MoO2Te (P-1), for T = 600 K | r2SCAN+U (remark: metallic, and in good metals electrons carry most of the heat; the lattice part leaves out scattering by electrons, so may be too high) | phononic part of the thermal conductivity 3.6 W m-1 K-1 | isotopically pure κph 3.7 W m-1 K-1 | lattice thermal conductivity at a crystallite size of 100 nm 3.2 W m-1 K-1 | lattice thermal diffusivity 1.4 mm²/s | volumetric specific heat at constant volume 2.57 MJ/(m³ K) | heat-capacity-weighted phonon–phonon linewidth in per cent of frequency 4.9
HfZrRh2Sb2 (R3m), for T = 300 K | r2SCAN | lattice contribution to the thermal conductivity parallel to a 14 W m-1 K-1 | lattice thermal conductivity κl in the b direction 14 W m-1 K-1 | κL,c 13 W m-1 K-1